| Formula | Space group | System | Theory | Result |
|---|---|---|---|---|
| TlSe-type InGaSe₂ | - | - | DFT-r2SCAN | ΔEf -0.59 eV/atom |
| VₓTa₁₋ₓB₂ (x = 0.5) | P6/mmm | random solid solution | DFT-r2SCAN | volume per atom 8.5 Å^3/atom |